DFT results

r²SCAN predicts that Ag2AlBO4 (I-4) (at 600 K) has a lattice thermal conductivity within one 100 nm grain (a) of 1.6 W/(m K), a lattice thermal conductivity within one 100 nm grain (b) of 1.6 W/(m K) and a lattice thermal conductivity within one 100 nm grain (c) of 1.5 W/(m K).
r2SCAN+rVV10 predicts that InAlSeS₂ (Cmc2₁, orthorhombic) (temp. 300 K) has a lattice thermal conductivity within one 100 nm grain (a) of 4.4 W/(m K), a lattice thermal conductivity within one 100 nm grain (b) of 0.53 W/(m K) and a lattice thermal conductivity within one 100 nm grain (c) of 3.1 W/(m K).